First-principles data

yttrium monosilicide (space group P2₁/m) / HSEsol / cell volume V (4 atoms) 84.39 Å³
PdIn₂ intermetallic (space group I4/mcm) / DFT (PBEsol) / cell volume V (12 atoms) 240.2 Å³ / volume per atom 20.02 Å³